Calculated properties

Formula & Symmetry & Theory & Remark & Result \\
\hline
LiCuO & No. 63 & LDA & - & unit-cell volume 143.0 Å³; number of atoms in the cell 12 \\
Li₂ZnO₂ & No. 8 & HSE & - & unit-cell volume (30 atoms) 297.3 Å³ \\
LaYAl₂O₆ & No. 121 & GGA-PBEsol & - & unit-cell volume (20 atoms) 209.6 Å³; volume per atom 10.48 Å³ \\
HgIn₄Ge₄Si₅As₆ & No. 9 & r²SCAN & - & unit-cell volume (Z = 4) 1957 Å³ \\
W2CGe & R-3m & PET-OMAD-S (machine-learned potential) & doubtful: it relaxed to a cell whose proportions differ from the given one's by over 8% & unit-cell volume (hexagonal axes, 12 atoms) 155.9 Å³; volume per atom 12.99 Å³ \\
Y₂MoO₆ & No. 121 & PET-OMat-S (machine-learned potential) & - & unit-cell volume (18 atoms) 259.8 Å³ \\
KMo₂F₇ & No. 5 & r²SCAN & - & unit-cell volume (Z = 2) 308.0 Å³ \\
Cs₄Re₆S₁₃ & No. 15 & r2SCAN+rVV10 & - & unit-cell volume (Z = 4) 2288 Å³ \\
Nb₄CoSi & No. 124 & MACE-MPA-0 (machine-learned potential) & - & unit-cell volume (12 atoms) 193.9 Å³ \\
Sc₃AgIr₂ & No. 164 & GGA-PBEsol & - & unit-cell volume 102.6 Å³; number of formula units Z 1 \\
ZrCrB₄ & No. 191 & r²SCAN & - & unit-cell volume (6 atoms) 54.24 Å³ \\
Ba4Au2Br & R-3m & r2SCAN+rVV10 & - & unit-cell volume (hexagonal axes, 21 atoms) 888.5 Å³ \\
PtNi₃Al₄ & No. 65 & LDA & - & unit-cell volume 193.7 Å³; number of atoms in the cell 16; volume per atom 12.11 Å³ \\
CdHgTe₂ & No. 115 & revTPSS & - & unit-cell volume 141.6 Å³; number of atoms in the cell 4 \\
Cu₂MoO₅ & No. 12 & r2SCAN+U & - & unit-cell volume (32 atoms) 428.8 Å³ \\
AlB₇N₈ & No. 8 & r2SCAN+D3(BJ) & - & unit-cell volume 305.8 Å³; number of atoms in the cell 32 \\